[r²SCAN + spin-orbit coupling] Cs2PbCl6 (Fm-3m), electrons: highest power factor over relaxation time (300 K) = 2.7 ×10¹⁰ W/(m K² s), highest power factor over relaxation time (600 K) = 7.3 ×10¹⁰ W/(m K² s), highest power factor over relaxation time (900 K) = 12 ×10¹⁰ W/(m K² s)
[r²SCAN] AgInF4 (C2/c): field gradient Vzz (Ag) = -3.70 ×10²¹ V/m², field gradient's asymmetry (Ag) = 0.93, field gradient Vzz (In) = 9.90 ×10²¹ V/m², field gradient's asymmetry (In) = 0.64, quadrupole coupling size (In) = 185 MHz, highest NQR line (In) = 29.8 MHz